{"compound": "Au1 Cs1 Mg1 Se2", "space_group": "Cmme", "method": "r2SCAN", "magnetic moment [μ_B/atom]": 0.00}
{"compound": "Li15Ge4", "space_group": "I-43d", "method": "r2SCAN", "magnetic moment [μ_B/atom]": 0.00}